Simulation summary

SiH (P-3m1) by derived from diffusion Monte Carlo on cohesion (with LDA's fixed nodes) and from the RPA on formation and cohesion (on r²SCAN's orbitals) -> RPA underestimation of the cohesive energy 0.14 eV atom⁻¹
Ca2CrWO6 (P-1) by r²SCAN+U -> stiffness coefficient c44 87.7 GPa, stiffness coefficient c55 54.2 GPa, stiffness coefficient c66 131 GPa, stiffness coefficient c14 -0.4 GPa, stiffness coefficient c15 22.5 GPa, stiffness coefficient c16 19.3 GPa